DFT results

Formula  Space group  Theory  Ratio of the resistivity along the least conductive direction to that along the most conductive  Smallest principal value of the phonon-limited resistivity tensor at 300 K [μΩ-cm]  Resistivity of a square wire of width 8 nm at 300 K [μΩ-cm]  Drude transport lifetime τ<sub>tr</sub> at T = 300 K [fs]  Drude plasma frequency ω<sub>p</sub> from PBEsol [eV]  Phonon contribution to the electrical resistivity at 77 K (Ziman formula) [μΩ-cm]
Ge1 La2 Se1  #123  GGA-PBEsol  1.39  27.43  68.0  24.3  2.58  5.23
B1 H1 Ru1 Sr1  #129  GGA-PBEsol  14.76  60.19  84.0  14.2  1.99  12.20